Computed values

compound, space group, theory, volume [Å³/atom]
CaCuO2, P4/mmm, PET-OMat-S (machine-learned potential), 12.0